[DFT (PBEsol)] Ba3Be3As2PH3 (space group R3), +2.4% biaxial strain in the (10-10) plane: average in-plane stress (tensile positive) = 2.866 GPa
[r2SCAN+U] CoMg2Tl3F9 (space group P-3m1): avg. spin mag. moment per Co (own + induced) = 3 Bohr magnetons
[HSE06+D3(BJ)] C7H6N4Te (space group P-1): calculated minimum direct band gap = 2.293 eV
[DFT (r2SCAN)] Pt5RhV2 (space group Pbam): bulk resistivity times mean free path along the axis where the product is largest = 12.7 ×10⁻¹⁶ Ω m², spin polarization P of the electric current = 11 %
[BEEF-vdW] Cd4K2RbCsAs4 (space group C2/m), +2.4% axial strain in the [001] direction: volume per atom = 34.6 Å³/atom
[DFT (r2SCAN)] Pt3LaSi (space group P4mm): volume per atom = 18.7 Å³/atom
[DFT (r2SCAN)] Hf6P2S (space group C2/m): bulk resistivity times mean free path along the axis where the product is largest = 23.6 ×10⁻¹⁶ Ω m²
[r2SCAN shifted to the HSE06 gap] PbSeO3 (space group P2_1/c): E_onset (direct absorption, α = 1/μm) = 4.69 eV, calculated absorption edge offset above E_g = 0.17 eV, E_onset (direct absorption, α = 10/μm) = 4.95 eV, α_direct at λ = 589 nm = 0.00 per μm, photovoltaic efficiency limit of a 0.5 μm film from direct optical transitions = 0.0 %
[DFT (r2SCAN)] Cu5Pd (space group C2/m): bare intraband plasma frequency ħω_p = 7.32 eV, minimum unscreened ħω_p over polarizations = 7.02 eV, plasmonic figure of merit −ε′/ε″ at 633 nm = 0.82, solar absorptance α_s (opaque) = 27 %, visible transmittance T_vis at a film thickness of 10 nm = 32 %, width of the photon-energy range with hyperbolic dispersion = 0.00 eV
[DFT (LDA)] NbPdSi (space group Pnma), (001) surface: γ_surf = 2.64 J m-2
[DFT (r2SCAN)] V3AlH3 (space group Pm-3n): H-site field-gradient asymmetry parameter = 0.00, H quadrupolar coupling magnitude = 0.039 MHz, highest zero-field quadrupole resonance frequency of the H nuclei = 0.030 MHz
[rVV10] AlGa3S4Br4 (space group Cm), on the lattice of AlGa3S4I4: reciprocal of the direction-averaged inverse hole effective mass = 1.578 m₀
[DFT (PBEsol)] TiBa2O2S2 (space group P2_1/m): volume per atom = 22.7 Å³/atom
[r2SCAN+rVV10] FrSb2S4 (space group P-1): electron effective mass at 13° from the a axis = 0.26 m₀, effective electron mass at 12° to the [011] direction = 1.4 m₀, effective electron mass at 16° to the [1−11] direction = 2.5 m₀
[r2SCAN+U] MnP2O6 (space group C2/c): Néel temperature T_N = 9.7 K, T_MFA = 13 K, Weiss temperature = -5.2 K, total magnon bandwidth W_mag = 1.8 meV, maximum spin-wave velocity = 0.69 km/s, smallest spin wave velocity = 0.28 km/s
[r2SCAN with HSE06 band edges] tetragonal MoBaO4, H interstitial, in the growth limit that most favours this defect (remark: further charges may be stable): ΔE_f(q = +1) with the Fermi energy at the VBM = -2.02 eV, ΔE_f(q = 0) with the Fermi energy at the VBM = 2.35 eV, ΔE_f(q = -1) with the Fermi energy at the VBM = 6.62 eV
[DFT (r2SCAN)] GaCu6Ge (space group P-6m2): bare intraband plasma frequency ħω_p = 7.48 eV, minimum unscreened ħω_p over polarizations = 7.20 eV, lowest plasmon excitation energy = 15.08 eV, plasmonic figure of merit −ε′/ε″ at 633 nm = 0.23, solar absorptance α_s (opaque) = 26 %, visible transmittance T_vis at a film thickness of 10 nm = 27 %
[DFT (r2SCAN)] TiYLa (space group P4/nmm): closest Ti–Ti contact distance = 2.78 angstrom, NN Y–Ti separation = 3.18 angstrom, closest La–La contact distance = 3.61 angstrom
[DFT (PBEsol)] ordered Mg0.25Zn0.75S (space group P3m1): volume per atom = 20.0 Å³/atom
[SevenNet-l3i5 (machine-learned potential)] Ta2Sr2O7 (space group Cmc2_1), ε = +1.5% along [010], all other strain components zero: strain energy E_s = 1.750 meV per atom, σ (uniaxial, tension positive) = 2.675 GPa
[DFT (r2SCAN)] Pt6RhMo2 (space group C2/m): Mo-4d N(E_F) per eV per Mo atom = 1.02, Rh-4d N(E_F) per eV per Rh atom = 1.20, Pt-5d N(E_F) per eV per Pt atom = 0.48
[EAM (force field)] Cu4AuZr (space group F-43m), (111) plane strained biaxially by -1.6%: volume per atom = 13.6 Å³/atom
[DFT (r2SCAN)] Sr13Ba2 (space group P-1): closest Sr–Sr contact distance = 4.15 angstrom, NN Ba–Sr separation = 4.17 angstrom
[r2SCAN+U] Dy2Co(SO4)2(TeO3)2 (space group P-1), at 300 K: median group velocity v_g of the heat carriers = 2.3 km/s
[r2SCAN+rVV10] Ge2Se3S (space group Cm): ΔE_hull = 43 meV per atom, crystal binding energy relative to isolated atoms = 3.50 eV/atom, mass density = 4.05 g cm⁻³
[r2SCAN+rVV10] Bi2AuPdBa2 (space group P-6m2): calculated energy gap = 0.00 eV
[r2SCAN with HSE06 band edges] fresnoite (TiBa2Si2O8), Ti-on-Si antisite (remark: further charges may be stable): ZPL energy for electron capture by the +1 charge state = 4.85 eV, structural relaxation energy after a defect of charge +1 captures an electron = 1.39 eV, avg. phonon energy (e⁻ capture at q = +1) = 72 meV, classical ΔE_b for nonradiative electron capture at charge +1 = 2.17 eV, photoluminescence peak energy for radiative recombination of a conduction-band electron with the defect in charge state +1 = 3.47 eV, full width at half maximum of the emission band at 300 K for electron capture at charge +1 = 0.79 eV
[r2SCAN+rVV10] C4H10N2 (space group P2_1/c): electron band mass = 2.80 m₀
[hybrid DFT (HSE06)] CaSbO2Cl (space group Cmcm): calculated energy gap = 4.42 eV
[HSE06+D3] ThHOCl (space group R-3m): calculated smallest valence-to-conduction band separation at the same k-point = 5.50 eV, calculated band gap with SOC = 5.23 eV, mass density = 7.33 g cm⁻³, energy above the convex hull of competing phases = -32 meV per atom
[r2SCAN+rVV10 shifted to the HSE06 gap] Y2CeCs2S6 (space group C2/m): RI (λ = 589 nm, ⊥ ab plane) = 2.14, refractive index n along [100] at λ = 589 nm = 2.36, refractive index n_b at 589 nm = 2.37
[Meep, on r2SCAN with the gap of HSE06] NiFeHf2As2 (space group I-42d): transmission of the wire grid at 365 nm = 58 %